formula; space group; functional; result
Rb5CmO4; Pmmn; r2SCAN+rVV10; "Cm–O nearest-neighbor distance 2.21 Å; shortest Rb–O bond length 2.78 Å"
Sc4Ag; C2/m; DFT-r2SCAN; shortest Sc–Ag bond length 2.89 Å
triclinic C14H16N2O5S; P-1; r2SCAN+rVV10; "shortest H–O bond length 1.01 Å; shortest C–H bond length 1.08 Å; shortest C–O bond length 1.24 Å; shortest C–N bond length 1.33 Å; closest C–C contact distance 1.38 Å; shortest C–S bond length 1.75 Å"
orthorhombic EuNiB3O7; Cmme; r2SCAN+U; "shortest B–O bond length 1.41 Å; shortest Ni–O bond length 1.96 Å; shortest Eu–O bond length 2.47 Å"
Pd2Ge; Pnma; DFT-r2SCAN; shortest Pd–Ge bond length 2.41 Å
CaNbIr; P4/nmm; DFT-r2SCAN; "shortest Nb–Ir bond length 2.56 Å; shortest Ca–Ir bond length 3.18 Å"
tetragonal Ag4ZnIn; P4/mmm; DFT-r2SCAN; "shortest Ag–Zn bond length 2.72 Å; closest Ag–Ag contact distance 2.86 Å; shortest Ag–In bond length 2.95 Å"
tetragonal Fe3Ni; I4/mmm; DFT-r2SCAN; "closest Fe–Fe contact distance 2.45 Å; shortest Fe–Ni bond length 2.45 Å"
monoclinic Cs2SnSe3; C2/m; r2SCAN+rVV10; "shortest Sn–Se bond length 2.47 Å; shortest Cs–Se bond length 3.49 Å"
tetragonal Ba4SrCl10; I4/m; r2SCAN+rVV10; "shortest Sr–Cl bond length 3.05 Å; shortest Ba–Cl bond length 3.14 Å"
Na3Rh2VSe6; C2/m; DFT-r2SCAN; "shortest Rh–Se bond length 2.53 Å; shortest V–Se bond length 2.59 Å; shortest Na–Se bond length 2.93 Å"
orthorhombic Mg2ZnAl; Amm2; DFT-r2SCAN; "shortest Zn–Al bond length 2.61 Å; shortest Mg–Zn bond length 2.82 Å; shortest Mg–Al bond length 2.89 Å"